Calculated properties

formula  symmetry  method  remark  net moment per formula unit [μB]
Co2Pt8ZnCd  No. 139  HSE06  another spin order may be lower  5.59
MgMn2F8  No. 97  PBE+U  -  0.00
Co3Sb4O6F6  No. 146  r2SCAN+U  -  0.00
SrCrZr2N4  No. 63  r²SCAN  -  0.00